Simulation summary

r²SCAN run on PdGaCrO6 in P42nm finished: centroid of the Pd-projected phonon DOS = 270 cm⁻¹, centroid of the Ga-projected phonon DOS = 223 cm⁻¹, centroid of the Cr-projected phonon DOS = 309 cm⁻¹, centroid of the O-projected phonon DOS = 482 cm⁻¹